Calculated properties

A15 Mo3Al (Pm-3n) | LAK | unit-cell volume (Z = 2): 125.5 Å³ | volume per atom: 15.69 Å³
ScCdInO4 (Imma) | MACE-MPA-0 (machine-learned potential) | cell volume V (28 atoms): 390.6 Å³ | volume per atom: 13.95 Å³
MnP2O7 (P63/m) | r2SCAN+U | unit-cell volume: 244.8 Å³ | number of atoms in the cell: 20
cubic InN | PBEsol | unit-cell volume: 123.4 Å³ | number of formula units Z: 4